Simulation summary

crystal & space group & method & conventional cell volume [Å³] & number of formula units Z \\
\hline
tetragonal Mg$_3$LiHg$_2$ & P4/mmm & PET-OMat-S (machine-learned potential) & 124.7 & 1 \\